Calculated properties

compound; space group; method; result
CaLa₂SnO₆; R3̄, no. 148; WC; "cell volume (hexagonal axes) 435.1 Å³; number of formula units Z 3"
SrNiCu₂; R3m, no. 160; hybrid DFT (HSE06); cell volume (hexagonal axes, Z = 3) 234.7 Å³
Cu2InGa; P4/mmm; hybrid DFT (HSE06); "cell volume 63.45 Å³; number of atoms in the cell 4"
gallium fluoride (GaF₃); R3̄c, no. 167; r2SCAN+rVV10; cell volume (hexagonal axes, 24 atoms) 266.9 Å³